Ba2Pd2Au (Immm); r²SCAN; permittivity at 633 nm (ε1): 0.26; permittivity at 633 nm (ε2): 13
La2Cu4InSn3 (P-4m2); r²SCAN; permittivity at 633 nm (ε1): 0.60; permittivity at 633 nm (ε2): 19
La2Rh8As (Amm2); r²SCAN; permittivity at 633 nm (ε1): -10; permittivity at 633 nm (ε2): 23
La6CoRu (R-3); r²SCAN; permittivity at 633 nm (ε1): -3.6; permittivity at 633 nm (ε2): 20
BaRh4As2 (P4_2/mnm); r²SCAN; permittivity at 633 nm (ε1): -6.9; permittivity at 633 nm (ε2): 24
PdPt4 (Immm); r²SCAN; permittivity at 633 nm (ε1): -25; permittivity at 633 nm (ε2): 23
V2MoCo (P4/mmm); r²SCAN; permittivity at 633 nm (ε1): -3.1; permittivity at 633 nm (ε2): 40
YAsS (Pnma); r²SCAN; permittivity at 633 nm (ε1): 1.9; permittivity at 633 nm (ε2): 18
Hf6PtIn2 (P-62m); r²SCAN; permittivity at 633 nm (ε1): 4.2; permittivity at 633 nm (ε2): 20
HfPdAu4 (C2/m); r²SCAN; permittivity at 633 nm (ε1): 0.88; permittivity at 633 nm (ε2): 18
Ni3Pt3Al2 (Pmmm); r²SCAN; permittivity at 633 nm (ε1): -4.7; permittivity at 633 nm (ε2): 31
Ti3Fe2Ga3 (P-62m); r²SCAN; permittivity at 633 nm (ε1): -1.1; permittivity at 633 nm (ε2): 22
YbAl3 (ytterbium trialuminide) (Pm-3m); r²SCAN; permittivity at 633 nm (ε1): 8.0; permittivity at 633 nm (ε2): 33
MgPd5As (P4/mmm); r²SCAN; permittivity at 633 nm (ε1): -7.5; permittivity at 633 nm (ε2): 24
VNi2P3 (Pmc21); r²SCAN; permittivity at 633 nm (ε1): 5.3; permittivity at 633 nm (ε2): 18
RuIrO4 (Cmmm); r²SCAN; permittivity at 633 nm (ε1): -1.8; permittivity at 633 nm (ε2): 6.2
CoZn (P4/nmm); r²SCAN; permittivity at 633 nm (ε1): -6.0; permittivity at 633 nm (ε2): 18
Mg3Ga12Al (P4/mmm); r²SCAN; permittivity at 633 nm (ε1): -52; permittivity at 633 nm (ε2): 22
GeAs3 (R-3m); r2SCAN+rVV10; permittivity at 633 nm (ε1): 13; permittivity at 633 nm (ε2): 15
Mg8IrZn2 (Imm2); r²SCAN; permittivity at 633 nm (ε1): -18; permittivity at 633 nm (ε2): 21
La2TiRh4As3 (P-4m2); r²SCAN; permittivity at 633 nm (ε1): 8.6; permittivity at 633 nm (ε2): 17
CoRhZnSn (F-43m); r²SCAN; permittivity at 633 nm (ε1): -4.2; permittivity at 633 nm (ε2): 17
MgCu2In (P6_3/mmc); r²SCAN; permittivity at 633 nm (ε1): -11; permittivity at 633 nm (ε2): 30
Mg2RhAu (Fm-3m); r²SCAN; permittivity at 633 nm (ε1): -7.7; permittivity at 633 nm (ε2): 10